First-principles data

Sn8P7S(210) slab [Fm-3m, No. 225] by r²SCAN → surface energy 0.52 J/m2
rhombohedral Sb [R-3m], (11-20) surface, 8.7 Å film by revPBE+D3(BJ) (remark: doubtful: it includes the strain energy of another functional's geometry) → surface energy 0.80 J/m2
C15 Rh2La(111) slab [Fd-3m, No. 227], same orientation, cut at a different position by GGA-PBE → surface energy 1.49 J/m2
Rh3W(0001) slab [P6_3/mmc, No. 194], film 4.4 angstroms in thickness by GGA-PBE → surface energy 2.27 J/m2